First-principles data

| Compound | Space group | System | Theory | Mean isomer shift against Ir metal [mm/s] |
|---|---|---|---|---|
| MgZr2Ir5B2 | P4/mbm | Mössbauer hyperfine parameters of 193Ir | r²SCAN | 0.01 |